Calculated properties

[DD-r2SCANH] BeCo2O4 in P63mc: lowest direct band-to-band transition energy minus band gap in DD-r2SCANH = 0.00 eV